## SrAu₄In₆ (I4̄2m, #121)
r2SCAN results
E_hull: 115 meV per atom
cohesive energy per atom: 3.06 eV atom⁻¹
N(EF): 0.42 per eV per atom
bare Sommerfeld coefficient: 10.8 mJ/(mol K²)
crystal density: 9.33 g/cc
DFT+SOC formation energy: -0.358 eV atom⁻¹

## Co3Si (Pm-3m)
r2SCAN results
E_hull: 115 meV per atom
cohesive energy per atom: 4.84 eV atom⁻¹
N(EF): 0.75 per eV per atom
bare Sommerfeld coefficient: 7.12 mJ/(mol K²)
crystal density: 7.83 g/cc

## La3Fe2Al3 (C2/m)
r2SCAN results
E_hull: 142 meV per atom
cohesive energy per atom: 4.19 eV atom⁻¹
N(EF): 0.57 per eV per atom
bare Sommerfeld coefficient: 10.72 mJ/(mol K²)
crystal density: 5.38 g/cc

## ordered CaGa₀.₅Al₀.₅ (P4/mmm, #123)
r2SCAN results
E_hull: 85 meV per atom
cohesive energy per atom: 2.99 eV atom⁻¹
N(EF): 0.43 per eV per atom
bare Sommerfeld coefficient: 2.04 mJ/(mol K²)
crystal density: 2.95 g/cc

## Ag₄Zn (I4/m, #87)
r2SCAN results
E_hull: 16 meV per atom
cohesive energy per atom: 2.60 eV atom⁻¹
N(EF): 0.26 per eV per atom
bare Sommerfeld coefficient: 3.05 mJ/(mol K²)
crystal density: 9.91 g/cc

## Sc₃Au₂Sn₃ (P6̄2m, #189)
r2SCAN results
E_hull: 123 meV per atom
cohesive energy per atom: 4.28 eV atom⁻¹
N(EF): 0.55 per eV per atom
bare Sommerfeld coefficient: 10.40 mJ/(mol K²)
crystal density: 8.61 g/cc
DFT+SOC formation energy: -0.704 eV atom⁻¹

## W3B (Cmcm)
r2SCAN results
E_hull: 77 meV per atom
cohesive energy per atom: 7.65 eV atom⁻¹
N(EF): 0.49 per eV per atom
bare Sommerfeld coefficient: 4.64 mJ/(mol K²)
crystal density: 17.59 g/cc
DFT+SOC formation energy: -0.117 eV atom⁻¹

## SrPtZnGa (R3m, #160)
r2SCAN results
E_hull: 37 meV per atom
cohesive energy per atom: 3.65 eV atom⁻¹
N(EF): 0.39 per eV per atom
bare Sommerfeld coefficient: 3.68 mJ/(mol K²)
crystal density: 7.65 g/cc
DFT+SOC formation energy: -0.687 eV atom⁻¹